Computed values

ScZr3F15 [R-3c, no. 167] / r2SCAN / u_rms of Sc along c at 298 K: 0.076 angstrom / root-mean-square displacement of scandium perpendicular to the c axis at 298 K: 0.066 angstrom / u_rms of Zr along c at 298 K: 0.056 angstrom / root-mean-square displacement of zirconium perpendicular to the c axis at 298 K: 0.063 angstrom / u_rms of F along c at 298 K: 0.103 angstrom / root-mean-square displacement of fluorine perpendicular to the c axis at 298 K: 0.108 angstrom
CdZnO2 [P3m1, no. 156] / r2SCAN / u_rms of Cd along c at 298 K: 0.107 angstrom / root-mean-square displacement of cadmium perpendicular to the c axis at 298 K: 0.114 angstrom / u_rms of Zn along c at 298 K: 0.095 angstrom / root-mean-square displacement of zinc perpendicular to the c axis at 298 K: 0.098 angstrom / u_rms of O along c at 298 K: 0.098 angstrom / root-mean-square displacement of oxygen perpendicular to the c axis at 298 K: 0.104 angstrom
CuZn2MnSe4 [I-42m] / r2SCAN / u_rms of Cu along c at 298 K: 0.116 angstrom / root-mean-square displacement of copper perpendicular to the c axis at 298 K: 0.133 angstrom / u_rms of Zn along c at 298 K: 0.123 angstrom / root-mean-square displacement of zinc perpendicular to the c axis at 298 K: 0.122 angstrom / u_rms of Mn along c at 298 K: 0.109 angstrom / root-mean-square displacement of manganese perpendicular to the c axis at 298 K: 0.121 angstrom
YIn3S6 [P21/m] / r2SCAN / Y rms displacement from equilibrium along a, ⟨u_a²⟩^(1/2), at 298 K: 0.090 angstrom / b-axis RMS displacement of Y at 298 K: 0.081 angstrom / u_rms of Y along c at 298 K: 0.095 angstrom / In rms displacement from equilibrium along a, ⟨u_a²⟩^(1/2), at 298 K: 0.102 angstrom / b-axis RMS displacement of In at 298 K: 0.099 angstrom / u_rms of In along c at 298 K: 0.120 angstrom
SrCaLaSbO6 [Pc, no. 7] / r2SCAN / O rms displacement from equilibrium along a, ⟨u_a²⟩^(1/2), at 298 K: 0.089 angstrom / b-axis RMS displacement of O at 298 K: 0.089 angstrom / u_rms of O along c at 298 K: 0.090 angstrom
Tl2Mn3Cl8 [C2/m, no. 12] / r²SCAN+U+rVV10 / Tl rms displacement from equilibrium along a, ⟨u_a²⟩^(1/2), at 298 K: 0.168 angstrom / b-axis RMS displacement of Tl at 298 K: 0.199 angstrom / u_rms of Tl along c at 298 K: 0.182 angstrom / Mn rms displacement from equilibrium along a, ⟨u_a²⟩^(1/2), at 298 K: 0.163 angstrom / b-axis RMS displacement of Mn at 298 K: 0.142 angstrom / u_rms of Mn along c at 298 K: 0.137 angstrom
LaCuO2 [P63/mmc] / r2SCAN / u_rms of La along c at 298 K: 0.121 angstrom / root-mean-square displacement of lanthanum perpendicular to the c axis at 298 K: 0.074 angstrom / u_rms of Cu along c at 298 K: 0.085 angstrom / root-mean-square displacement of copper perpendicular to the c axis at 298 K: 0.126 angstrom / u_rms of O along c at 298 K: 0.090 angstrom / root-mean-square displacement of oxygen perpendicular to the c axis at 298 K: 0.103 angstrom
gadolinium scandium oxide [R-3, no. 148] / r2SCAN / u_rms of Gd along c at 298 K: 0.073 angstrom / root-mean-square displacement of gadolinium perpendicular to the c axis at 298 K: 0.071 angstrom / u_rms of Sc along c at 298 K: 0.071 angstrom / root-mean-square displacement of scandium perpendicular to the c axis at 298 K: 0.064 angstrom / u_rms of O along c at 298 K: 0.085 angstrom / root-mean-square displacement of oxygen perpendicular to the c axis at 298 K: 0.079 angstrom
Rb2Hg2PdBr8 [C2/m, no. 12] / r²SCAN+rVV10 / Rb rms displacement from equilibrium along a, ⟨u_a²⟩^(1/2), at 298 K: 0.154 angstrom / b-axis RMS displacement of Rb at 298 K: 0.191 angstrom / u_rms of Rb along c at 298 K: 0.173 angstrom / Hg rms displacement from equilibrium along a, ⟨u_a²⟩^(1/2), at 298 K: 0.143 angstrom / b-axis RMS displacement of Hg at 298 K: 0.254 angstrom / u_rms of Hg along c at 298 K: 0.192 angstrom
NaTm(SO4)2 [P21/m] / r2SCAN / S rms displacement from equilibrium along a, ⟨u_a²⟩^(1/2), at 298 K: 0.086 angstrom / b-axis RMS displacement of S at 298 K: 0.087 angstrom / u_rms of S along c at 298 K: 0.090 angstrom / O rms displacement from equilibrium along a, ⟨u_a²⟩^(1/2), at 298 K: 0.114 angstrom / b-axis RMS displacement of O at 298 K: 0.117 angstrom / u_rms of O along c at 298 K: 0.116 angstrom
CuBSe2 [Pna21, no. 33] / r2SCAN / Cu rms displacement from equilibrium along a, ⟨u_a²⟩^(1/2), at 298 K: 0.105 angstrom / b-axis RMS displacement of Cu at 298 K: 0.105 angstrom / u_rms of Cu along c at 298 K: 0.095 angstrom / B rms displacement from equilibrium along a, ⟨u_a²⟩^(1/2), at 298 K: 0.082 angstrom / b-axis RMS displacement of B at 298 K: 0.081 angstrom / u_rms of B along c at 298 K: 0.081 angstrom
TaMoN [P4/nmm] / r2SCAN / u_rms of Ta along c at 298 K: 0.050 angstrom / root-mean-square displacement of tantalum perpendicular to the c axis at 298 K: 0.048 angstrom / u_rms of Mo along c at 298 K: 0.046 angstrom / root-mean-square displacement of molybdenum perpendicular to the c axis at 298 K: 0.045 angstrom / u_rms of N along c at 298 K: 0.058 angstrom / root-mean-square displacement of nitrogen perpendicular to the c axis at 298 K: 0.058 angstrom
Ba2ZnSb2 [Ibam, no. 72] / r²SCAN+rVV10 / Sb rms displacement from equilibrium along a, ⟨u_a²⟩^(1/2), at 298 K: 0.110 angstrom / b-axis RMS displacement of Sb at 298 K: 0.107 angstrom / u_rms of Sb along c at 298 K: 0.103 angstrom
CuU3O10 [P-1, no. 2] / r2SCAN / Cu rms displacement from equilibrium along a, ⟨u_a²⟩^(1/2), at 298 K: 0.100 angstrom / b-axis RMS displacement of Cu at 298 K: 0.100 angstrom / u_rms of Cu along c at 298 K: 0.064 angstrom / U rms displacement from equilibrium along a, ⟨u_a²⟩^(1/2), at 298 K: 0.066 angstrom / b-axis RMS displacement of U at 298 K: 0.070 angstrom / u_rms of U along c at 298 K: 0.064 angstrom
Sr2ZnBiN [P21/m, no. 11] / r²SCAN+rVV10 / Bi rms displacement from equilibrium along a, ⟨u_a²⟩^(1/2), at 298 K: 0.093 angstrom / b-axis RMS displacement of Bi at 298 K: 0.086 angstrom / u_rms of Bi along c at 298 K: 0.112 angstrom / N rms displacement from equilibrium along a, ⟨u_a²⟩^(1/2), at 298 K: 0.091 angstrom / b-axis RMS displacement of N at 298 K: 0.109 angstrom / u_rms of N along c at 298 K: 0.120 angstrom
Ba6Te5S [C2/m, no. 12] / r²SCAN+rVV10 / Ba rms displacement from equilibrium along a, ⟨u_a²⟩^(1/2), at 298 K: 0.115 angstrom / b-axis RMS displacement of Ba at 298 K: 0.115 angstrom / u_rms of Ba along c at 298 K: 0.115 angstrom / Te rms displacement from equilibrium along a, ⟨u_a²⟩^(1/2), at 298 K: 0.114 angstrom / b-axis RMS displacement of Te at 298 K: 0.114 angstrom / u_rms of Te along c at 298 K: 0.114 angstrom